Simulation summary

r2SCAN+rVV10 predicts that InAl4Sb5 (space group Imm2) (at 600 K) has a lattice thermal conductivity along the a axis of 10 W/(m·K), a lattice thermal conductivity κl in the b direction of 7.1 W/(m·K) and a c-axis phonon thermal conductivity kph of 8.0 W/(m·K).

r2SCAN predicts that Zr4PtZn3 (space group Pmm2) has an imaginary part of the interband dielectric function at 3 eV of 11 and an imaginary part of the interband dielectric function at 5 eV of 7.7.

r2SCAN gives LaMn2SiN (space group #63) (at 600 K) a frequency below which phonons contribute 50% of κL of 64 cm-1 and a frequency below which phonons contribute 90% of κL of 159 cm-1.

r2SCAN predicts that Hf4RhGa (space group #97) has a Fermi-level density of states of 0.56 per eV per atom.

r2SCAN predicts that the (100) surface of B2 NiAl (space group Pm-3m) (ending in half a plane of Ni over Al) has a direction-averaged surface stress (tensile positive) of 2.1 N/m.

r2SCAN predicts that AuPa(PO4)2 (space group C2/m) has an electron effective mass along c of 50 m0.

HSE06 + SOC gives AlAs/Si0.0625Ge0.9375 on GaAs(110) (remark: this method failed a lab check: barrier for electrons) a conduction band offset ΔEc (positive if lower in AlAs) of -0.020 eV.

r2SCAN predicts that Sr2Pt4AuAs3 (space group #115) has a (ρλ)_max (worst transport axis) of 32.0 ×10⁻¹⁶ Ω m².

MACE-MPA-0 (machine-learned potential) gives Al2B2PAs3 (space group Cm) a lowest zone-center optical phonon frequency (negative if imaginary) of 81.64 cm-1.

optB86b-vdW gives ilmenite-type ZnGeO3 a volume of 10.1 Å³/atom.

r2SCAN+rVV10 gives CsAg2ZrCl8 (space group #2) a dNN(Zr–Cl) of 2.44 Å, a dNN(Ag–Cl) of 2.45 Å and a dNN(Cs–Cl) of 3.39 Å.

AM05 predicts that InAl2Bi3 (space group #44) (remark: doubtful: it includes the strain energy of another functional's geometry) has a formation energy of 0.10 eV atom⁻¹.